Simulation summary

orthorhombic AgBaGa$_2$Pb (space group Imm2)
functional: r2SCAN
volume per atom: 25.9 Å³/atom

monoclinic BiK$_2$PuS$_4$ (space group P2/m)
functional: r2SCAN+rVV10
volume per atom: 26.8 Å³/atom

monoclinic KHSO$_5$·H$_2$O (space group C2/c)
functional: r2SCAN+rVV10
bulk modulus B$_0$: 26 GPa

hexagonal AgAlGa$_3$ (space group P6$_3$mc)
functional: r2SCAN
Ag 4d partial density of states at the Fermi level per eV per Ag atom: 0.052
Ga 4s partial density of states at the Fermi level per eV per Ga atom: 0.12
Ga 4p partial density of states at the Fermi level per eV per Ga atom: 0.25
Al 3p partial density of states at the Fermi level per eV per Al atom: 0.22

monoclinic SrAl$_2$O$_4$ (strontium monoaluminate) (space group P2$_1$), self-trapped electron polaron
functional: r2SCAN
remark: no self-trapped carrier was found
trapping energy: 0.00 eV

rhombohedral Bi$_2$PSn$_4$ (space group R$\bar{3}$m)
functional: r2SCAN+rVV10
N(E$_F$): 0.36 per eV per atom

tetragonal Cu$_2$HgSe$_4$Si (space group I$\bar{4}$2m), (001) biaxial strain, ε = -1.5%
functional: PBEsol+D3(BJ)
strain-induced change in total energy: 2.171 meV/atom
average in-plane stress (tensile positive): -1.075 GPa

monoclinic AsInTe$_3$ (space group P2$_1$/m)
functional: r2SCAN+rVV10
exfoliation energy (E$_{exf}$): 20.1 meV/Å²

CdTlGaSe2Te2 (space group C2)
functional: mBJ
calculated band-gap energy: 1.12 eV

CuZn3InS5 (space group C2221), (041) surface
functional: r2SCAN
γ$_{surf}$: 0.60 J m-2

trigonal F$_6$GaInMg (space group P312), absolute temperature 300 K
functional: r2SCAN
κ$_L$ ∥ a (within one 100 nm grain): 1.3 W/m-K
b-axis lattice thermal conductivity of a single 100 nm grain: 1.3 W/m-K
lattice thermal conductivity κ$_L$ of an individual 100 nm crystallite along the c axis: 0.40 W/m-K

tetragonal Mg$_2$PoS (space group I$\bar{4}$2d)
functional: r2SCAN+rVV10 shifted to the HSE06 gap
calculated absorption onset energy minus bandgap: 0.15 eV
direct absorption onset at α = 10 μm⁻¹: 3.63 eV
absorption coefficient at 589 nm from direct transitions: 0.00 per μm
ideal PCE at 0.5 μm absorber thickness (direct transitions only): 11.0 %

elpasolite Cs$_2$F$_6$GaK, uniaxial strain ∥ [001]: +1%
functional: HSE06
calculated band-gap energy: 8.45 eV

tetragonal AlMo$_3$V$_4$ (space group P4/mmm)
functional: r2SCAN
remark: metallic, and in good metals electrons carry most of the heat
ratio of bulk modulus to shear modulus: 3.05
longitudinal speed of sound: 6.39 km/s
transverse sound velocity: 3.05 km/s
mean acoustic wave velocity: 3.43 km/s
Debye temperature T$_D$: 421 K
κ$_L$,min: 1.2 W/m-K

orthorhombic CGeTi$_3$ (space group Cmcm)
functional: r2SCAN
reflectivity at 450 nm: 47 %
reflectivity at 550 nm: 45 %
reflectivity at 633 nm: 47 %
reflectivity at 650 nm: 48 %

RaAg2O4 (space group I41/a)
functional: r2SCAN
average Bader charge of Ag: 1.15 e
average Bader charge of Ra: 1.67 e
average Bader charge of O: -0.99 e

monoclinic KWCl$_6$ (potassium hexachlorotungstate(V)) (space group C2/c)
functional: r2SCAN+U+rVV10
energy above the hull (EAH): 0.0 meV/atom
density: 3.54 g/cm³

orthorhombic FeNbO$_8$Sr$_4$ (space group Cmmm)
functional: r2SCAN+U
wavenumber shift per unit pressure of the highest-lying mode: 8.6 cm-1/GPa
Grueneisen coefficient of the highest-lying vibrational mode: 1.35
lowest Grüneisen parameter among modes from 50 cm-1 upward: 0.14
bulk modulus B: 131 GPa

orthorhombic CaPd$_2$SrZn (space group Imm2)
functional: r2SCAN
per-atom electron population of the occupied Pd(4d) states: 9.6
centroid of the occupied Pd 4d PDOS (E$_F$ = 0): -3.01 eV
per-atom electron population of the occupied Zn(3d) states: 10
centroid of the occupied Zn 3d PDOS (E$_F$ = 0): -7.31 eV

monoclinic CaI$_6$La$_2$ (space group C2/m)
functional: r2SCAN+rVV10
distance between the nearest calcium and iodine atoms: 3.11 Å
distance between the nearest lanthanum and iodine atoms: 3.26 Å

orthorhombic perovskite scandium orthoaluminate, holes
functional: r2SCAN + spin-orbit coupling
Seebeck coefficient at 300 K and a carrier concentration of 1e+18 cm⁻³: 583 μV K⁻¹
Seebeck coefficient at 300 K and a carrier concentration of 1e+19 cm⁻³: 386 μV K⁻¹
Seebeck coefficient at 300 K and a carrier concentration of 1e+20 cm⁻³: 198 μV K⁻¹
Seebeck coefficient at 300 K and a carrier concentration of 1e+21 cm⁻³: 71 μV K⁻¹

monoclinic AlKMnO$_4$ (space group P2/m)
functional: r2SCAN+U
energy above the hull (EAH): 10 meV/atom
density: 3.49 g/cm³

monoclinic C$_{11}$H$_7$Cl$_2$NS (space group P2$_1$)
functional: HSE06
calculated smallest valence-to-conduction band separation at the same k-point: 4.40 eV
calculated fundamental gap including spin–orbit effects: 4.28 eV

tetragonal Al$_2$Mo$_5$W (space group P$\bar{4}$m2), Mn substitutional on W, 1/4 substitution
functional: MS-PBEl
remark: doubtful: it includes the strain energy of another functional's geometry
ΔE$_{sub}$: 0.56 eV